Computed values

Ta4Pd intermetallic (I4/m, no. 87); EAM (force field); unit cell volume (Z = 2) 178.9 Å³
ThSiO4 (I41/amd); revTPSS; unit cell volume 325.6 Å³; number of formula units Z 4
Cu2SiSe3 (Cc); r2SCAN+rVV10; unit cell volume (48 atoms) 979.7 Å³
O5Sn3Te (Pmn21, no. 31); r2SCAN+rVV10; unit cell volume 272.9 Å³; number of atoms in the cell 18; volume per atom 15.16 Å³
hafnium titanium nitride (HfTi4N4) (I4/m, no. 87); r2SCAN; unit cell volume (18 atoms) 197.1 Å³
chalcopyrite BeP2Sn; r2SCAN+rVV10; unit cell volume 315.8 Å³; number of formula units Z 4; volume per atom 19.74 Å³
Mg2PtAg intermetallic (Fm-3m, no. 225); MACE-MPA-0 (machine-learned potential); unit cell volume (Z = 4) 271.8 Å³
Bi4I4S3Se (Pm, no. 6); PBEsol; unit cell volume 365.4 Å³; number of atoms in the cell 12
iron chromium oxide (Fe2Cr3O12) (P21/c, no. 14); LDA+U (remark: not the ground state; doubtful: the cell isn't fully relaxed); unit cell volume (Z = 4) 896.3 Å³
beryllium gallium iodide (BeGa2I4) (Cm, no. 8); r2SCAN+rVV10; unit cell volume (Z = 2) 480.1 Å³; volume per atom 34.29 Å³
Nb6PdAu intermetallic (Pm-3, no. 200); r2SCAN+rVV10; unit cell volume (8 atoms) 139.0 Å³
Pb3SnO (Pm-3m); r2SCAN; unit cell volume (5 atoms) 128.6 Å³